First-principles data

orthorhombic indium monosulfide in Pnnm, strained +2.25% in shear between [010] and [100] by MACE-MPA-0 (machine-learned potential) → energy relative to the unstrained cell 0.840 meV/atom, shear stress 0.480 GPa
triclinic RbCuI2Br6 in P-1 by r²SCAN+rVV10 → computed band gap 0.32 eV
Hf2Ta2O9 in Ima2, (211) surface by r2SCAN → surface energy 1.51 J/m²
GeSi3 in P-4m2 by r2SCAN → mean electron mass 0.36 electron masses
cubic PdAl2 in Fm-3m by r2SCAN → density of states within about 0.2 eV of the Fermi level 0.368 states/eV per atom, mean Fermi velocity 11.06 10⁵ m/s, shear modulus (Hill average) 38.46 GPa, Young's modulus (Hill average) 104.3 GPa, elastic constant C11 164.8 GPa, elastic constant C12 99.80 GPa
tetragonal TiFe4Si2 in P4_2/mnm by r2SCAN → site moments (Ti) -0.25 μB, site moments (Fe) 2.37 μB, site moments (Si) -0.06 μB
monoclinic Ta3TeBr7 in Cm by r²SCAN+rVV10 → computed least direct gap with spin-orbit coupling 0.88 eV
tetragonal CsPt8Si8 in I4_1/a by r2SCAN → bulk modulus 131 GPa